Simulation summary

| Compound | Symmetry | Method | Result |
|---|---|---|---|
| Hf2ZrSiO8 | P-42m | DFT (PBEsol) | conventional cell volume 124.7 Å³; number of atoms in the cell 12; volume per atom 10.39 Å³ |
| Ca4InGe3 | Pmm2 | r2SCAN meta-GGA | conventional cell volume 210.1 Å³; number of formula units Z 1; volume per atom 26.26 Å³ |
| 3R-zirconium(II) chloride | No. 160 | optB88-vdW | conventional cell volume (hexagonal axes) 193.7 Å³; number of formula units Z 3 |
| In3N2P | No. 156 | HSE06 hybrid DFT | conventional cell volume 221.2 Å³; number of formula units Z 2 |
| Al3B5N8 | P3m1 | PBE+D3(BJ) | conventional cell volume (Z = 1) 159.3 Å³ |
| CdNbSb2 | P3m1 | MACE-MPA-0 (machine-learned potential) | conventional cell volume (4 atoms) 115.3 Å³ |
| CeAgZnAs2 | P3m1 | DFT (PBE) | conventional cell volume (5 atoms) 112.0 Å³; volume per atom 22.40 Å³ |
| BiAsO4 | I41/a | DFT (PBEsol) | conventional cell volume (Z = 4) 303.8 Å³ |
| Sn3Ge3P7N | No. 174 | DFT (PBEsol) | conventional cell volume 350.1 Å³; number of formula units Z 1; volume per atom 25.00 Å³ |
| Mo3TaC4 | No. 221 | r2SCAN meta-GGA | conventional cell volume (Z = 1) 84.57 Å³ |
| Zn3CdSeTe3 | No. 25 | Stillinger-Weber (force field) | conventional cell volume 225.4 Å³; number of atoms in the cell 8 |
| ZnCdGe2O6 | No. 146 | DFT (PBEsol) | conventional cell volume (hexagonal axes) 320.4 Å³; number of formula units Z 3; volume per atom 10.68 Å³ |